At the r2SCAN with HSE06 band edges level, the point defect B_Li in trigonal lithium metaniobate (remark: further charges may be stable) shows a ZPL for capture of a valence-band hole (initial charge state +1) of 4.14 eV, a lattice relaxation energy for hole capture by the +1 charge state of 0.79 eV, an avg. phonon energy (h⁺ capture at q = +1) of 91 meV, a lower limit of the Huang-Rhys parameter for hole capture at q = +1 of 8.7, a classical barrier for nonradiative hole capture in charge state +1 of 3.55 eV and a peak photon energy emitted if hole capture by the +1 charge state is radiative of 3.35 eV.

According to r2SCAN with HSE06 band edges, the point defect Si_Sb in CsSbF₆ (caesium hexafluoroantimonate) [R3̄, No. 148] has a zero-phonon line (ZPL) for electron capture at q = 0 of 3.20 eV, a relaxation energy for electron capture in charge state 0 of 2.32 eV, an avg. phonon energy (e⁻ capture at q = 0) of 66 meV and a classical barrier height Eb for radiationless electron capture at defect charge 0 of 0.08 eV.

At the r2SCAN with HSE06 band edges level, La on Ca's site in Na2Ca3B5O8(SO4)2(OH)2Cl [C2/c] (site 8f at 0.09 0.26 0.6) shows a ZPL for capture of a valence-band hole (initial charge state 0) of 6.05 eV, a lattice relaxation energy for hole capture by the 0 charge state of 2.29 eV, an avg. phonon energy (h⁺ capture at q = 0) of 92 meV, a lower limit of the Huang-Rhys parameter for hole capture at q = 0 of 24.9, a classical barrier for nonradiative hole capture in charge state 0 of 1.55 eV and a peak photon energy emitted if hole capture by the 0 charge state is radiative of 3.76 eV.

At the r2SCAN+rVV10 with HSE06 band edges level, the point defect Re_Mo in MoTe₂ (molybdenum(IV) telluride) [P6̄m2, No. 187] (2h site at (1/3, 2/3, 0.32)) shows a ZPL for capture of a valence-band hole (initial charge state 0) of 0.84 eV, a lattice relaxation energy for hole capture by the 0 charge state of 0.25 eV, an avg. phonon energy (h⁺ capture at q = 0) of 14 meV, a lower limit of the Huang-Rhys parameter for hole capture at q = 0 of 17.4, a classical barrier for nonradiative hole capture in charge state 0 of 0.36 eV and a peak photon energy emitted if hole capture by the 0 charge state is radiative of 0.59 eV.